Formula	Symmetry	Method	Result
Ti4AgAu5	Cmmm	MACE-MPA-0 (machine-learned potential)	cell volume V (Z = 2) 345.6 Å³
HgScAu	Cmcm	HISS	cell volume V (12 atoms) 237.8 Å³